Calculated properties

Co7Pd in #187
functional: PBEsol+DMFT
electronic heat capacity coefficient γ: 135.12 mJ/(mol K²)

CoPt7 in #139, +0.8% equibiaxial strain in (001)
functional: PBEsol+DMFT
electronic heat capacity coefficient γ: 109.92 mJ/(mol K²)